* Nb2CTeS in No. 156: PBEsol+SOC electron–phonon mass-enhancement parameter λ 0.21, percentage of the electron-phonon coupling constant λ from the three lowest branches 18 %, SC transition temperature (Tc) 0.00 K, anisotropic Tc 0.00 K, Sommerfeld constant γ including the electron-phonon factor (1 + λ) 2.4 mJ/(K² mol of formula units), spin-summed density of states at the Fermi energy 0.16 per eV per atom
* Pt5MgAs in No. 123: PBEsol+SOC electron–phonon mass-enhancement parameter λ 0.24, percentage of the electron-phonon coupling constant λ from the three lowest branches 30 %, SC transition temperature (Tc) 0.00 K, anisotropic Tc 0.00 K, Sommerfeld constant γ including the electron-phonon factor (1 + λ) 9.5 mJ/(K² mol of formula units), spin-summed density of states at the Fermi energy 0.46 per eV per atom
* Sc4Sb3Se in Cmmm: PBEsol+SOC electron–phonon mass-enhancement parameter λ 0.21, percentage of the electron-phonon coupling constant λ from the three lowest branches 13 %, SC transition temperature (Tc) 0.00 K, anisotropic Tc 0.00 K, Sommerfeld constant γ including the electron-phonon factor (1 + λ) 7.1 mJ/(K² mol of formula units), spin-summed density of states at the Fermi energy 0.31 per eV per atom
* Ti3GaN in Cmcm: r²SCAN electron–phonon mass-enhancement parameter λ 0.37, percentage of the electron-phonon coupling constant λ from the three lowest branches 16 %, SC transition temperature (Tc) 0.27 K, anisotropic Tc 0.32 K, superconducting transition temperature from the McMillan formula 0.31 K, Allen-Dynes superconducting critical temperature 0.31 K
* B2 PdCa: r²SCAN electron–phonon mass-enhancement parameter λ 0.14, percentage of the electron-phonon coupling constant λ from the three lowest branches 70 %, SC transition temperature (Tc) 0.00 K, anisotropic Tc 0.00 K, Sommerfeld constant γ including the electron-phonon factor (1 + λ) 1.8 mJ/(K² mol of formula units), spin-summed density of states at the Fermi energy 0.33 per eV per atom
* LiNi2Sn in Fm-3m: r²SCAN electron–phonon mass-enhancement parameter λ 0.36, percentage of the electron-phonon coupling constant λ from the three lowest branches 69 %, SC transition temperature (Tc) 0.00 K, anisotropic Tc 0.11 K, Sommerfeld constant γ including the electron-phonon factor (1 + λ) 7.3 mJ/(K² mol of formula units), spin-summed density of states at the Fermi energy 0.57 per eV per atom
* AlIrRhY2 in No. 44: PBEsol+SOC electron–phonon mass-enhancement parameter λ 0.44, percentage of the electron-phonon coupling constant λ from the three lowest branches 29 %, SC transition temperature (Tc) 0.47 K, anisotropic Tc 0.62 K, superconducting transition temperature from the McMillan formula 0.54 K, Allen-Dynes superconducting critical temperature 0.55 K
* B2 MgAu in Pm-3m: PBEsol+SOC electron–phonon mass-enhancement parameter λ 0.43, percentage of the electron-phonon coupling constant λ from the three lowest branches 87 %, SC transition temperature (Tc) 0.21 K, anisotropic Tc 0.35 K, superconducting transition temperature from the McMillan formula 0.24 K, Allen-Dynes superconducting critical temperature 0.25 K
* Ni3N in No. 182: r²SCAN electron–phonon mass-enhancement parameter λ 0.31, percentage of the electron-phonon coupling constant λ from the three lowest branches 19 %, SC transition temperature (Tc) 0.00 K, anisotropic Tc 0.00 K, Sommerfeld constant γ including the electron-phonon factor (1 + λ) 7.2 mJ/(K² mol of formula units), spin-summed density of states at the Fermi energy 0.59 per eV per atom
* L12 Ir3Zr in No. 221: PBEsol+SOC electron–phonon mass-enhancement parameter λ 0.37, percentage of the electron-phonon coupling constant λ from the three lowest branches 29 %, SC transition temperature (Tc) 0.17 K, anisotropic Tc 0.27 K, superconducting transition temperature from the McMillan formula 0.20 K, Allen-Dynes superconducting critical temperature 0.20 K
* Rh2Ge in Pnma: r²SCAN electron–phonon mass-enhancement parameter λ 0.48, percentage of the electron-phonon coupling constant λ from the three lowest branches 16 %, SC transition temperature (Tc) 0.96 K, anisotropic Tc 1.1 K, superconducting transition temperature from the McMillan formula 1.1 K, Allen-Dynes superconducting critical temperature 1.1 K